First-principles data

monoclinic MgCd2Te3 [Cc], substitutional Ni on the Mg site (NiMg); hybrid DFT (HSE06); (-/0) thermodynamic transition level above the valence band edge 1.36 eV; (-/0) thermodynamic transition level below the conduction band edge 0.79 eV
(111)-oriented orthorhombic Ba2SnS3F2 surface [Pnma], terminated by 2 S over a half layer of Sn, a half layer of S and Sn, from the bulk band edges; DFT (r2SCAN); valence band maximum below the vacuum level 6.43 eV
TaNb2S2Se4 [P3m1]; HISS+SOC; N(E) within ~0.2 eV of EF 0.501 states/eV per atom
Ra3ThSe7 [Imm2]; r²SCAN+rVV10; energy above the convex hull 1 meV per atom; crystal binding energy relative to isolated atoms 4.60 eV atom⁻¹; calculated density 6.65 g cm⁻³; formation enthalpy with spin-orbit coupling -1.849 eV atom⁻¹